Calculated properties

Task: estimate the r2SCAN+rVV10 result for rubidium iron sulfide (RbFeS2) (space group C2/c, no. 15).
Answer: magnetization M 0.00 μ_B/atom

Task: estimate the DFT (r2SCAN) result for Mn2Pd5Sn intermetallic (space group Pbam, no. 55).
Answer: magnetization M 0.00 μ_B/atom

Task: estimate the r2SCAN+U+rVV10 result for CoH10P4O16 (space group P-1, no. 2).
Answer: magnetization M 0.10 μ_B/atom

Task: estimate the r2SCAN+rVV10 result for C12H12EuNaO12 (space group C222_1, no. 20).
Answer: magnetization M 0.16 μ_B/atom